Ni4CoO8 (#12)
functional: r²SCAN+U
C46: -5.1 GPa

PbNb2O6 (#12)
functional: AM05
lowest optical phonon frequency at Γ (imaginary shown as negative): 60.40 1/cm

Ti3PtZn2 (#164)
functional: r²SCAN+D3(BJ)-ATM
DOS within ~0.2 eV of EF: 1.039 states/eV per atom

Gd2IrO6 (P212121)
functional: DFT-r2SCAN
E_form: -2.46 eV/atom

AlB2P3 (#156), +0.75% strain applied along the [0001] axis
functional: DFT-PBEsol
remark: without LO-TO splitting
highest optical phonon frequency at Γ: 739 1/cm

Ca2MnIr3Ge4 (#115)
functional: DFT-r2SCAN
G: 35.8 GPa
Young's modulus of elasticity: 98.0 GPa
negative ratio of transverse to axial strain: 0.37
density ρ: 9.18 g/cm³
K: 122 GPa
A^U: 0.44

BaSn2Bi (P4/mmm)
functional: r²SCAN+rVV10, from the optical spectrum
plasma frequency of the Drude term: 6.50 eV

Ni2PdSe4 (P-1)
functional: DFT-r2SCAN
3d orbital population per Ni atom (occupied states): 8.7
normalized first moment of the occupied Ni 3d projected density of states about EF: -2.16 eV
4d orbital population per Pd atom (occupied states): 8.9
normalized first moment of the occupied Pd 4d projected density of states about EF: -3.54 eV
4p orbital population per Se atom (occupied states): 4.4
normalized first moment of the occupied Se 4p projected density of states about EF: -4.00 eV

C8H6Cl2CuN2 (C2/m)
functional: r²SCAN+rVV10
1s orbital population per H atom (occupied states): 0.7
normalized first moment of the occupied H 1s projected density of states about the VBM: -5.92 eV
3p orbital population per Cl atom (occupied states): 5.6
normalized first moment of the occupied Cl 3p projected density of states about the VBM: -1.65 eV

C18H12Dy2O14 (#2)
functional: r²SCAN+rVV10
C45: -3.3 GPa
C46: 0.1 GPa
C56: -1.4 GPa

KSnFI2 (P21/m), -3% biaxial strain in the (001) plane
functional: rVV10
lowest optical phonon frequency at Γ (imaginary shown as negative): 33.11 1/cm

YFI2 (#194)
functional: rVV10
K0: 31 GPa

interface between GdB2 and ZnO(000-1)
functional: DFT-r2SCAN
specific interfacial energy: -4.48 J m⁻²

CrSb(0001) grown on Sb2Te3(0001)
functional: r²SCAN+rVV10
shortest distance across the interface: 2.86 Å
dipole-induced potential shift at the interface: -1.08 eV

Ag2Cu2O3 (#141), T/K = 300
functional: DFT-r2SCAN
phononic part of the thermal conductivity for heat flow along the crystallographic a axis: 5.9 W m⁻¹ K⁻¹
phonon thermal conductivity along b: 5.9 W m⁻¹ K⁻¹
lattice thermal conductivity along [001]: 4.6 W m⁻¹ K⁻¹

half-Heusler TbNiSb (F-43m)
functional: DFT-r2SCAN
effective mass of electrons: 0.67 m₀

Sc4FeCo (#123)
functional: OFR2
magnetization M: 0.13 μ_B/atom

GdNi (Cmcm)
functional: PBE0
E_form: -0.32 eV/atom
expt.: formation enthalpy -60 kJ/mol (298 K, high temperature calorimetry)

ZnCrTeO6 (#163)
functional: DFT-r2SCAN
zinc electric field gradient (Vzz): -2.69 ×10²¹ V/m²
EFG asymmetry parameter η at the Zn site: 0.94
magnitude of the Zn quadrupole coupling constant: 7.93 MHz
max. NQR freq. (Zn): 2.12 MHz
chromium electric field gradient (Vzz): -7.02 ×10²¹ V/m²
EFG asymmetry parameter η at the Cr site: 0.11

Na2MnS2 (#72), keeping the Na2CoS2 lattice
functional: optB88-vdW
DOS within ~0.2 eV of EF: 0.345 states/eV per atom
degree of spin polarisation around EF: 26.55 %
largest local spin magnetic moment μ_spin: 3.966 Bohr magnetons

CeNiMg (#189)
functional: DFT-HSE06
volume per atom: 19.8 Å³ per atom

Sr3Mg5Se8 (#166)
functional: r²SCAN+rVV10
hydrogenic donor binding energy: 40.8 meV
effective donor Bohr radius aD: 11.6 Å
ε_static (point-charge screening): 15.0

InSn5 (P-1)
functional: DFT-r2SCAN
resistivity–mean free path product along the worst axis: 10.4 ×10⁻¹⁶ Ω m²

SrCu2GeSe4 (#40)
functional: r²SCAN with spin–orbit coupling
remark: The undoped crystal's own electrons and holes change the coefficient by 10 μV/K or more up to 10¹⁹ per cm³ at 900 K, and the second set's often at heavier doping and lower temperature too. Those values hang on the gap, and on giving electrons and holes the same relaxation time. r2SCAN usually makes a gap too narrow. HSE06 gives these bands a gap of 1.70 eV
ni at 600 K: 1.7e+16 cm⁻³
ni at 900 K: 6.9e+17 cm⁻³

YTiIr (P4/nmm)
functional: DFT-r2SCAN
hyperbolic spectral bandwidth Δ(ħω): 0.00 eV
mean imaginary dielectric constant ε₂ due to interband transitions at wavelengths of 800 to 2500 nm: 20

Y2SbSe (#59)
functional: r²SCAN+rVV10
K0: 74 GPa

La2MgO2Se2 (#115)
functional: r²SCAN shifted to the HSE06 gap
energy at which direct absorption first reaches 1 per micrometre: 4.15 eV
computed optical absorption onset relative to Eg: 0.50 eV
energy at which direct absorption first reaches 10 per micrometre: 4.38 eV
direct-transition absorption coefficient α(589 nm): 0.00 per μm
η_max of an ideal 0.5 μm thick solar cell (direct transitions only): 0.1 %

(010) Y4CuIn surface (#11), film 3.5 angstroms in thickness
functional: r²SCAN+SOC
remark: doubtful: it includes the strain energy of another functional's geometry
surface energy: 1.16 J m⁻²

2H-CuInO2 (#194), In-on-Cu antisite defect (In_Cu)
functional: r²SCAN with HSE06 band edges
remark: further charges may be stable
E(+1/+2) - E_VBM: 0.56 eV
E_CBM - E(+1/+2): 1.12 eV
E(0/+1) - E_VBM: 1.19 eV
E_CBM - E(0/+1): 0.49 eV

Ba3Zn2As4 (#12), electron transport
functional: r²SCAN with spin–orbit coupling
remark: The undoped crystal's own electrons and holes change the coefficient by 10 μV/K or more up to 10²⁰ per cm³ at 300 K, up to 10²⁰ at 600 K and up to 10²⁰ at 900 K, and the second set's often at heavier doping and lower temperature too. Those values hang on the overlap, and on giving electrons and holes the same relaxation time. r2SCAN can close a real gap. HSE06 gives these bands no gap
thermopower at 300 K for a doping level of 1e+18 cm⁻³: -9 μV/K
thermopower at 300 K for a doping level of 1e+19 cm⁻³: -13 μV/K
thermopower at 300 K for a doping level of 1e+20 cm⁻³: -39 μV/K
thermopower at 300 K for a doping level of 1e+21 cm⁻³: -12 μV/K

K3Er2SbTe6 (#12)
functional: r²SCAN+rVV10
effective mass of electrons: 1.60 m₀

Ga2Au2Sn (#156)
functional: PBEsol+D3
remark: doubtful: it includes the strain energy of another functional's geometry
E_form: -0.06 eV/atom